First-principles data

crystal; space group; theory; calculated E_gap [eV]
CsSrP; No. 129; DD-r²SCANH; 2.40
Nb₂ReWSe₈; No. 8; rVV10; 0.00